DFT results

When Pt3S4Te2 (space group C2/m, monoclinic) is calculated with HSE06+D3(BJ) (remark: doubtful: it relaxed to a cell whose proportions differ from the given one's by over 8%), the unit cell volume is 353.7 Å³, the number of atoms in the cell is 18 and the volume per atom is 19.65 Å³. We ran PET-OMat-S (machine-learned potential) on Na2ScMnSe4 (space group P2/m, monoclinic) and found that its cell volume V is 180.9 Å³ and its number of atoms in the cell is 8. We ran PET-OMat-S (machine-learned potential) on wurtzite lithium iodide and found that its cell volume is 133.6 Å³ and its number of atoms in the cell is 4. When KNb3O8 (space group Cmcm) is calculated with PBE0, the conventional cell volume (Z = 4) is 728.6 Å³. When NiRuGe2 (space group P21/m) is calculated with DFT-PBEsol, the unit cell volume is 108.0 Å³ and the number of atoms in the cell is 8. We ran rev-vdW-DF2 on In2Al2Se3Te (space group Pm, monoclinic) and found that its cell volume V is 230.3 Å³ and its number of atoms in the cell is 8. When HfMoS4 (space group Pm, monoclinic) is calculated with r²SCAN+D3(BJ), the unit cell volume (6 atoms) is 117.6 Å³. We ran DFT-r2SCAN on LaPdSb2 (space group P4/nmm, tetragonal) and found that its unit-cell volume is 208.3 Å³ and its number of formula units Z is 2. When Na2Hf6P3Te6 (space group P-31m) is calculated with r²SCAN+rVV10, the volume of the unit cell (17 atoms) is 417.9 Å³. We ran PET-OMAD-S (machine-learned potential) on MgPt2Si2 (space group C2/m, monoclinic) and found that its unit cell volume is 163.4 Å³ and its number of atoms in the cell is 10. We ran PET-OMAD-S (machine-learned potential) on SnGeO4 (space group Cmmm, orthorhombic) and found that its unit cell volume is 129.3 Å³, its number of atoms in the cell is 12 and its volume per atom is 10.77 Å³. When 18R-SnSe2 (space group R-3m) is calculated with PET-OMat-S+D3(BJ) (machine-learned potential), the cell volume (hexagonal axes) is 694.3 Å³, the number of atoms in the cell is 27 and the volume per atom is 25.72 Å³. When HSi2O3Cl (space group P3, trigonal) is calculated with optB86b-vdW, the unit cell volume (7 atoms) is 127.1 Å³ and the volume per atom is 18.16 Å³. When LuTi2Al3Ga (space group Fmm2, orthorhombic) is calculated with DFT-HSE06, the cell volume is 496.5 Å³ and the number of atoms in the cell is 28. When TiCuAl3 (space group P3m1, trigonal) is calculated with DFT-r2SCAN, the volume of the unit cell is 81.99 Å³, the number of formula units Z is 1 and the volume per atom is 16.40 Å³. When NaLiCl2 (space group Pmc2_1, orthorhombic) is calculated with r²SCAN+rVV10, the volume of the unit cell is 192.2 Å³ and the number of formula units Z is 2. We ran DFT-PBE on In3AlGaP5 (space group Cm) and found that its volume of the conventional unit cell is 480.8 Å³ and its number of atoms in the cell is 20. We ran HSE06+D3(BJ) on C6H8N3O5Re (space group P-1) and found that its volume of the unit cell (46 atoms) is 471.5 Å³. We ran DFT-r2SCAN on Cs2GdYCl6 (space group Fm-3m) and found that its unit cell volume (Z = 4) is 1257 Å³ and its volume per atom is 31.42 Å³. We ran PET-OMAD-S (machine-learned potential) on TaNb (space group P4/nmm) and found that its unit cell volume is 70.39 Å³, its number of atoms in the cell is 4 and its volume per atom is 17.60 Å³. When Ti2SnAsTe2 (space group P-4m2, tetragonal) is calculated with rVV10, the cell volume (6 atoms) is 133.0 Å³. We ran r²SCAN+U on VWO5 (space group P4/n) and found that its volume of the conventional unit cell is 191.5 Å³ and its number of atoms in the cell is 14. When Cs2NiH4 (space group I4/mmm, tetragonal) is calculated with DFT-PBEsol, the unit cell volume is 308.1 Å³ and the number of atoms in the cell is 14. When AuAl (space group P4/nmm, tetragonal) is calculated with DFT-r2SCAN, the conventional cell volume (4 atoms) is 67.04 Å³ and the volume per atom is 16.76 Å³. When Ru3Ir (space group P-6m2, hexagonal) is calculated with OFR2, the unit cell volume is 54.32 Å³ and the number of atoms in the cell is 4. We ran rSCAN on CdAl2O4 (space group P-42m) and found that its unit cell volume (7 atoms) is 91.46 Å³. We ran DFT (LDA) on PbSi2N4 (space group I-42d, tetragonal) and found that its unit cell volume (Z = 4) is 326.2 Å³. When YIn2BN4 (space group I4/mmm, tetragonal) is calculated with DFT-PBEsol, the cell volume V is 192.3 Å³, the number of atoms in the cell is 16 and the volume per atom is 12.02 Å³. When rutile GeO2 (space group P42/mnm) is calculated with MACE-MPA-0 (machine-learned potential), the volume of the conventional unit cell (Z = 2) is 58.37 Å³. We ran OFR2 on scandium monoselenide (space group P6_3/mmc, hexagonal) and found that its cell volume V is 80.65 Å³, its number of atoms in the cell is 4 and its volume per atom is 20.16 Å³. We ran r²SCAN+U on Mn2MoO6 (space group P42/mnm) and found that its cell volume V is 192.6 Å³, its number of atoms in the cell is 18 and its volume per atom is 10.70 Å³. When SrGa2GeN4 (space group P3_121, trigonal) is calculated with DFT-r2SCAN, the unit cell volume (24 atoms) is 306.0 Å³.